Simulation summary

* Y3Sc2 (space group R-3m), (11-20) surface, 6.8 Å film: hybrid DFT (HSE06) near-Fermi-level density of states (DOS, window half-width ≈ 0.2 eV) 1.470 states/eV per atom
* Cs₂PbZn₂S₄ (space group C2/m, monoclinic), +1.6% (001) biaxial strain, out-of-plane dimension fixed: revPBE0 calculated band gap Eg 3.07 eV
* SiSn (space group P-4m2, tetragonal): PET-OMat-S (machine-learned potential) mean atomic volume 27.7 A^3/atom
* SrMg2N2 (space group P-3m1), neutral Sr vacancy, Sr-rich: DFT (r2SCAN) formation enthalpy 4.87 eV